First-principles data

* Ca<sub>2</sub>Fe<sub>7</sub>O<sub>11</sub> (space group C2/m, no. 12): HSE06 calculated min. direct gap 1.23 eV
* Y<sub>2</sub>Ir<sub>2</sub>ZnAl (space group Ibam, no. 72): r2SCAN reflectance (λ = 450 nm) 55 %, reflectance (λ = 550 nm) 54 %, reflectance (λ = 633 nm) 61 %, reflectance (λ = 650 nm) 61 %
* silver indium oxide (11-20) (R-3m)/Ba<sub>2</sub>Bi<sub>2</sub>O<sub>5</sub> (011) (P2<sub>1</sub>/c) interface: r2SCAN+rVV10 with HSE06 band edges barrier height for holes going from AgInO<sub>2</sub> to Ba<sub>2</sub>Bi<sub>2</sub>O<sub>5</sub> 0.44 eV, barrier height for electrons going from Ba<sub>2</sub>Bi<sub>2</sub>O<sub>5</sub> to AgInO<sub>2</sub> -0.67 eV
* Ta<sub>4</sub>Ir<sub>3</sub> (space group P6/mmm, no. 191), using the Ta<sub>4</sub>Co<sub>3</sub> cell parameters: HSE06 calculated band gap 0.00 eV
* Ag2H2F5 (space group C2/m): HSE06 calculated band gap 0.57 eV
* Ti<sub>3</sub>Te<sub>4</sub> (space group R-3m, no. 166): LDA DOS near E<sub>F</sub> (about ±0.2 eV) 1.447 states/eV per atom, spin polarization near E<sub>F</sub> 43.84 %, maximum site-projected spin moment 0.670 μB
* LaCrO3 (space group R-3c), temperature: 600: Boltzmann equation in the hybrid HSE06 average phonon linewidth as a percentage of frequency at 600 K from a BTE calculation at the HSE06 level 6.63 %, off-diagonal share of the lattice thermal conductivity at 600 K in an HSE06 BTE calculation 29.57 %
* Ca<sub>4</sub>GeSe<sub>5</sub> (space group I4, no. 79), for T = 300 K: r2SCAN+rVV10 a-axis lattice thermal conductivity of a single 100 nm grain 1.8 W/mK, lattice thermal conductivity along the b axis within a single 100 nm grain 1.8 W/mK, κ<sub>L</sub> ∥ c (within one 100 nm grain) 1.9 W/mK
* W<sub>2</sub>N (space group P6<sub>3</sub>/mmc, no. 194), (10-10) biaxial strain, ε = +4.5%: r2SCAN+SOC volume 12.7 Å³ per atom
* TiVCo2P2 (space group P-4m2): PET-OMat-S (machine-learned potential) frequency of the lowest Γ-point optical mode (negative values denote imaginary frequencies) 193.7 cm^-1
* FeBi<sub>2</sub> (space group I4/mcm, no. 140): r2SCAN maximum local magnetic moment 3.00 μB, magnetic polarization J 0.00 T, Fermi-level spin polarization magnitude 0.00 %, energy advantage of parallel spin alignment over the best alternative arrangement -24 meV per magnetic atom
* ZnO (space group I4cm, no. 108), under biaxial strain of -4.5% in the (110) plane, other dimensions fixed: HSE06 calculated minimum vertical band gap 2.843 eV [experimental value: unstrained ZnO (P63mc): band gap 3.4 eV (298 K)]
* NiFeO(PO<sub>4</sub>) (space group Pnma, no. 62), for T = 600 K: r2SCAN+U lattice thermal conductivity (κ<sub>l</sub>) along [100] 2.2 W/mK, κ<sub>L</sub> along b 3.3 W/mK, lattice part of the thermal conductivity along c 2.4 W/mK
* Hg2GeTe4 (space group I-4), +3.38% shear strain between [001] and [100]: rev-vdW-DF2 frequency of the lowest Γ-point optical mode (negative values denote imaginary frequencies) 31.22 cm^-1
* SiC (space group P4<sub>2</sub>/mnm, no. 136): r2SCAN electron density-of-states effective mass 0.58 m_0, conduction-band effective DOS at 300 K 1.1e+19 per cm³, energy offset of the second conduction band from the first 2.35 eV, hole effective mass m<sub>h</sub>* 0.62 m_0, valence-band density-of-states effective mass 1.8 m_0, N<sub>v</sub> at 300 K 6.1e+19 per cm³ [experimental value: SiC (4H, P63mc): hole mass 1 m_e (300 K)]
* LaTiSi<sub>2</sub>O<sub>7</sub> (space group C2, no. 5): r2SCAN+U total magnetic moment per atom 0.09 μB per atom